First-principles data

Formula, Symmetry, Theory, Result
Pd₂AuGe₄, "R3̄m, #166", r2SCAN meta-GGA, energy above the convex hull 109 meV atom⁻¹; cohesive energy 4.01 eV per atom; total DOS at the Fermi energy 0.34 per eV per atom; bare Sommerfeld coefficient 5.67 mJ/(mol K²); crystallographic density Dx 9.14 g/cm3; formation energy with SOC -0.134 eV per atom
AgAl₂, "P4/nmm, #129", r2SCAN meta-GGA, energy above the convex hull 10 meV atom⁻¹; cohesive energy 3.37 eV per atom; total DOS at the Fermi energy 0.28 per eV per atom; bare Sommerfeld coefficient 1.98 mJ/(mol K²); crystallographic density Dx 5.51 g/cm3
Sr₂CaRh₂, "Immm, #71", r2SCAN meta-GGA, energy above the convex hull 59 meV atom⁻¹; cohesive energy 3.55 eV per atom; total DOS at the Fermi energy 0.44 per eV per atom; bare Sommerfeld coefficient 5.15 mJ/(mol K²); crystallographic density Dx 5.24 g/cm3
Y₂ZnAl₂, "P4/mbm, #127", r2SCAN meta-GGA, energy above the convex hull 68 meV atom⁻¹; cohesive energy 3.82 eV per atom; total DOS at the Fermi energy 0.37 per eV per atom; bare Sommerfeld coefficient 4.30 mJ/(mol K²); crystallographic density Dx 4.44 g/cm3
Sc₇Ir₂S₂, "Imm2, #44", r2SCAN meta-GGA, energy above the convex hull 34 meV atom⁻¹; cohesive energy 5.63 eV per atom; total DOS at the Fermi energy 0.51 per eV per atom; bare Sommerfeld coefficient 13.2 mJ/(mol K²); crystallographic density Dx 5.95 g/cm3; formation energy with SOC -1.231 eV per atom
TiCo3B2, P6/mmm, r2SCAN meta-GGA, energy above the convex hull 189 meV atom⁻¹; cohesive energy 5.58 eV per atom; total DOS at the Fermi energy 0.44 per eV per atom; bare Sommerfeld coefficient 6.18 mJ/(mol K²); crystallographic density Dx 7.10 g/cm3
Sr₂Zn₄GaSi₃, "P4̄m2, #115", r2SCAN meta-GGA, energy above the convex hull 19 meV atom⁻¹; cohesive energy 2.99 eV per atom; total DOS at the Fermi energy 0.23 per eV per atom; bare Sommerfeld coefficient 5.5 mJ/(mol K²); crystallographic density Dx 5.10 g/cm3
Na2Pt3Ga, R-3m, r2SCAN meta-GGA, energy above the convex hull 0.0 meV atom⁻¹; cohesive energy 4.24 eV per atom; total DOS at the Fermi energy 0.34 per eV per atom; bare Sommerfeld coefficient 4.86 mJ/(mol K²); crystallographic density Dx 11.18 g/cm3; formation energy with SOC -0.534 eV per atom
La2PtAuZn4, Amm2, r2SCAN meta-GGA, energy above the convex hull 24 meV atom⁻¹; cohesive energy 3.52 eV per atom; total DOS at the Fermi energy 0.50 per eV per atom; bare Sommerfeld coefficient 9.36 mJ/(mol K²); crystallographic density Dx 9.59 g/cm3; formation energy with SOC -0.668 eV per atom
La₂Pd₄Al₃, "Cmce, #64", r2SCAN meta-GGA, energy above the convex hull 30 meV atom⁻¹; cohesive energy 4.76 eV per atom; total DOS at the Fermi energy 0.63 per eV per atom; bare Sommerfeld coefficient 13.41 mJ/(mol K²); crystallographic density Dx 7.50 g/cm3
Zr₅CrSb₂, "I4/mcm, #140", r2SCAN meta-GGA, energy above the convex hull 33 meV atom⁻¹; cohesive energy 5.16 eV per atom; total DOS at the Fermi energy 0.75 per eV per atom; bare Sommerfeld coefficient 14.16 mJ/(mol K²); crystallographic density Dx 7.21 g/cm3; formation energy with SOC -0.535 eV per atom
Sc₄Pd₂AgZn, "R3̄m, #166", r2SCAN meta-GGA, energy above the convex hull 15 meV atom⁻¹; cohesive energy 4.19 eV per atom; total DOS at the Fermi energy 0.63 per eV per atom; bare Sommerfeld coefficient 11.92 mJ/(mol K²); crystallographic density Dx 6.35 g/cm3
ScZr₂FeCu₂Al₃, "Amm2, #38", r2SCAN meta-GGA, energy above the convex hull 65 meV atom⁻¹; cohesive energy 4.70 eV per atom; total DOS at the Fermi energy 0.56 per eV per atom; bare Sommerfeld coefficient 11.88 mJ/(mol K²); crystallographic density Dx 5.48 g/cm3
Y₂Ru₃Pd, "R3̄m, #166", r2SCAN meta-GGA, energy above the convex hull 41 meV atom⁻¹; cohesive energy 5.63 eV per atom; total DOS at the Fermi energy 0.48 per eV per atom; bare Sommerfeld coefficient 6.72 mJ/(mol K²); crystallographic density Dx 9.10 g/cm3
Ti6IrZn, Pm-3, r2SCAN meta-GGA, energy above the convex hull 16 meV atom⁻¹; cohesive energy 4.95 eV per atom; total DOS at the Fermi energy 0.75 per eV per atom; bare Sommerfeld coefficient 14.16 mJ/(mol K²); crystallographic density Dx 7.11 g/cm3; formation energy with SOC -0.362 eV per atom
La₂Rh₃Bi₂, "I2₁3, #199", r2SCAN meta-GGA, energy above the convex hull 0.0 meV atom⁻¹; cohesive energy 4.89 eV per atom; total DOS at the Fermi energy 0.43 per eV per atom; bare Sommerfeld coefficient 7.14 mJ/(mol K²); crystallographic density Dx 9.65 g/cm3; formation energy with SOC -0.754 eV per atom
TiRuRh₆, "P4/mmm, #123", r2SCAN meta-GGA, energy above the convex hull 50 meV atom⁻¹; cohesive energy 5.75 eV per atom; total DOS at the Fermi energy 0.82 per eV per atom; bare Sommerfeld coefficient 15.44 mJ/(mol K²); crystallographic density Dx 11.47 g/cm3
WCo₂, "P6₃/mmc, #194", r2SCAN meta-GGA, energy above the convex hull 79 meV atom⁻¹; cohesive energy 5.73 eV per atom; total DOS at the Fermi energy 0.82 per eV per atom; bare Sommerfeld coefficient 5.79 mJ/(mol K²); crystallographic density Dx 13.73 g/cm3; formation energy with SOC 0.090 eV per atom
ZrTe, P4/nmm, r2SCAN+rVV10, energy above the convex hull 54 meV atom⁻¹; cohesive energy 5.26 eV per atom; total DOS at the Fermi energy 0.37 per eV per atom; bare Sommerfeld coefficient 1.76 mJ/(mol K²); crystallographic density Dx 7.19 g/cm3; formation energy with SOC -1.014 eV per atom
Y₁₂Cr₅C₁₅, "P6̄2m, #189", r2SCAN meta-GGA, energy above the convex hull 0.0 meV atom⁻¹; cohesive energy 6.08 eV per atom; total DOS at the Fermi energy 0.21 per eV per atom; bare Sommerfeld coefficient 16.0 mJ/(mol K²); crystallographic density Dx 5.14 g/cm3
Ni2BiTe, Pbcm, r2SCAN meta-GGA, energy above the convex hull 35 meV atom⁻¹; cohesive energy 3.55 eV per atom; total DOS at the Fermi energy 0.57 per eV per atom; bare Sommerfeld coefficient 5.36 mJ/(mol K²); crystallographic density Dx 10.07 g/cm3; formation energy with SOC -0.050 eV per atom
Y4MgZn2Al, R-3m, r2SCAN meta-GGA, energy above the convex hull 34 meV atom⁻¹; cohesive energy 3.41 eV per atom; total DOS at the Fermi energy 0.85 per eV per atom; bare Sommerfeld coefficient 16.00 mJ/(mol K²); crystallographic density Dx 4.63 g/cm3
SrPdZrTe₃, "P2₁/m, #11", r2SCAN+rVV10, energy above the convex hull 25 meV atom⁻¹; cohesive energy 4.56 eV per atom; total DOS at the Fermi energy 0.10 per eV per atom; bare Sommerfeld coefficient 1.44 mJ/(mol K²); crystallographic density Dx 6.67 g/cm3; formation energy with SOC -1.235 eV per atom
Y6PSe2S3, C2/m, r2SCAN meta-GGA, energy above the convex hull 11 meV atom⁻¹; cohesive energy 5.66 eV per atom; total DOS at the Fermi energy 0.37 per eV per atom; bare Sommerfeld coefficient 10.6 mJ/(mol K²); crystallographic density Dx 5.07 g/cm3